## monoclinic indium sulfide (In2S3) (space group Cc)
MACE-MPA-0 (machine-learned potential) results
unit cell volume: 544.1 Å³
number of formula units Z: 4
volume per atom: 27.21 Å³

## tetragonal RhAu (space group I4_1/amd)
r²SCAN results
unit cell volume (8 atoms): 125.9 Å³
volume per atom: 15.74 Å³

## CsCl-type uranium arsenide
MACE-MPA-0 (machine-learned potential) results
unit cell volume (2 atoms): 42.54 Å³

## pirquitasite (silver zinc tin sulfide) (space group I-4)
HISS results
conventional cell volume: 367.6 Å³
number of atoms in the cell: 16
volume per atom: 22.98 Å³

## tetragonal LaCu2Si2 (space group I4/mmm)
r²SCAN results
unit cell volume: 170.4 Å³
number of formula units Z: 2
volume per atom: 17.04 Å³

## rhombohedral CdIn2SiO6 (space group R3)
PBEsol results
volume of the unit cell (hexagonal axes, 30 atoms): 343.3 Å³
volume per atom: 11.44 Å³

## orthorhombic TaCu3 (space group Pmmn)
EAM (force field) results
remark: doubtful: it relaxed to a cell whose proportions differ from the given one's by over 8%
volume of the conventional unit cell (Z = 2): 100.9 Å³

## orthorhombic antimony sulfobromide (SbSBr) (space group Pnma)
r²SCAN+D4 results
unit cell volume: 326.2 Å³
number of atoms in the cell: 12

## hexagonal LaRe3B2 (space group P6/mmm)
PBE results
unit cell volume: 86.82 Å³
number of atoms in the cell: 6

## trigonal MgYAlGe2 (space group P3m1)
r²SCAN+SOC results
unit-cell volume (5 atoms): 108.8 Å³

## orthorhombic Ca2NiAs2 (space group Cmc2_1)
r²SCAN results
unit cell volume (20 atoms): 451.4 Å³
volume per atom: 22.57 Å³

## spinel CoFe2S4 (space group Fd-3m)
r²SCAN results
unit cell volume (56 atoms): 943.6 Å³
volume per atom: 16.85 Å³